Calculated properties

the Y2Cr2C3 (010) surface (C2/m, No. 12) (5.0-Å-thick slab) was studied in PBEsol+DMFT, where its electronic specific heat coefficient C_el/T equals 10.990 mJ/(mol K²).
Sc4Pd2ZnIn (R-3m, No. 166) was studied in r2SCAN meta-GGA, where its energy above the ground-state hull equals 52 meV per atom, its atomization energy per atom equals 4.18 eV/atom, its N(E_F) equals 0.63 per eV per atom, its γ_band equals 11.92 mJ/(mol K²) and its ρ equals 6.21 g/cm³.
Within r2SCAN+rVV10, Rb2CePa2Te6 (C2/m, No. 12) is found to have an energy above the ground-state hull of 36 meV per atom, an atomization energy per atom of 4.45 eV/atom, a N(E_F) of 0.48 per eV per atom, a γ_band of 12.4 mJ/(mol K²), a ρ of 5.59 g/cm³ and a heat of formation with spin-orbit effects included of -1.278 eV/atom.
BaMgB2O5 (P21/c, No. 14) was studied in r2SCAN meta-GGA, where its C_v(50 K) equals 26.1 J/(mol K), its C_v(100 K) equals 62.1 J/(mol K), its C_v(200 K) equals 112.5 J/(mol K), its C_v(298 K) equals 142.2 J/(mol K), its C_v(600 K) equals 189.0 J/(mol K) and its C_v(1000 K) equals 209.7 J/(mol K).
Y3MgO (Pm-3m, No. 221) was studied in r2SCAN meta-GGA, where its lattice vibrational entropy at 50 K equals 14.0 J/(mol K), its lattice vibrational entropy at 100 K equals 49.5 J/(mol K), its lattice vibrational entropy at 200 K equals 113.0 J/(mol K), its lattice vibrational entropy at 298 K equals 157.0 J/(mol K), its lattice vibrational entropy at 600 K equals 241.0 J/(mol K) and its lattice vibrational entropy at 1000 K equals 303.5 J/(mol K).
Sc3RuGa2 (P4/mmm) was studied in r2SCAN meta-GGA, where its energy above the ground-state hull equals 0.0 meV per atom, its atomization energy per atom equals 4.71 eV/atom, its N(E_F) equals 0.40 per eV per atom, its γ_band equals 5.70 mJ/(mol K²) and its ρ equals 5.82 g/cm³.
La3Ag2Al7 (R-3m) was studied in r2SCAN meta-GGA, where its energy above the ground-state hull equals 0.0 meV per atom, its atomization energy per atom equals 4.05 eV/atom, its N(E_F) equals 0.41 per eV per atom, its γ_band equals 11.6 mJ/(mol K²) and its ρ equals 5.38 g/cm³.
Within r2SCAN meta-GGA, MoFe14Si (Cmmm, No. 65) is found to have an energy above the ground-state hull of 59 meV per atom, an atomization energy per atom of 4.74 eV/atom, a N(E_F) of 0.60 per eV per atom, a γ_band of 22.6 mJ/(mol K²) and a ρ of 7.93 g/cm³.
KTbGeS4 (P21) was studied in r2SCAN+rVV10, where its lattice vibrational entropy at 50 K equals 28.0 J/(mol K), its lattice vibrational entropy at 100 K equals 80.5 J/(mol K), its lattice vibrational entropy at 200 K equals 166.6 J/(mol K), its lattice vibrational entropy at 298 K equals 227.5 J/(mol K), its lattice vibrational entropy at 600 K equals 343.7 J/(mol K) and its lattice vibrational entropy at 1000 K equals 431.2 J/(mol K).
Within r2SCAN meta-GGA, CsZn4(BO3)3 (P2/c, No. 13) is found to have a C_v(50 K) of 71 J/(mol K), a C_v(100 K) of 146 J/(mol K), a C_v(200 K) of 233 J/(mol K), a C_v(298 K) of 286 J/(mol K), a C_v(600 K) of 367 J/(mol K) and a C_v(1000 K) of 400 J/(mol K).
Within r2SCAN meta-GGA, YSc4Mg15 (P4/mmm) is found to have an energy above the ground-state hull of 8 meV per atom, an atomization energy per atom of 2.33 eV/atom, a N(E_F) of 0.86 per eV per atom, a γ_band of 40.6 mJ/(mol K²) and a ρ of 2.25 g/cm³.
Within r2SCAN meta-GGA, Mg5Au (Cmmm, No. 65) is found to have an energy above the ground-state hull of 78 meV per atom, an atomization energy per atom of 2.21 eV/atom, a N(E_F) of 0.30 per eV per atom, a γ_band of 4.20 mJ/(mol K²), a ρ of 4.39 g/cm³ and a heat of formation with spin-orbit effects included of -0.219 eV/atom.
CaPd3Te (P21/m, No. 11) was studied in r2SCAN meta-GGA, where its energy above the ground-state hull equals 163 meV per atom, its atomization energy per atom equals 3.94 eV/atom, its N(E_F) equals 0.43 per eV per atom, its γ_band equals 5.05 mJ/(mol K²), its ρ equals 8.20 g/cm³ and its heat of formation with spin-orbit effects included equals -0.598 eV/atom.
Hf3Re2Tl (P4/mmm, No. 123) was studied in r2SCAN meta-GGA, where its energy above the ground-state hull equals 0.0 meV per atom, its atomization energy per atom equals 6.34 eV/atom, its N(E_F) equals 0.41 per eV per atom, its γ_band equals 5.82 mJ/(mol K²), its ρ equals 16.13 g/cm³ and its heat of formation with spin-orbit effects included equals -0.303 eV/atom.
Nb6FeSn (Pm-3) was studied in r2SCAN meta-GGA, where its energy above the ground-state hull equals 50 meV per atom, its atomization energy per atom equals 5.89 eV/atom, its N(E_F) equals 0.96 per eV per atom, its γ_band equals 18.16 mJ/(mol K²), its ρ equals 8.60 g/cm³ and its heat of formation with spin-orbit effects included equals -0.072 eV/atom.
Ca2PdAl7 (P-4m2, No. 115) was studied in r2SCAN meta-GGA, where its energy above the ground-state hull equals 77 meV per atom, its atomization energy per atom equals 3.72 eV/atom, its N(E_F) equals 0.31 per eV per atom, its γ_band equals 7.3 mJ/(mol K²) and its ρ equals 3.09 g/cm³.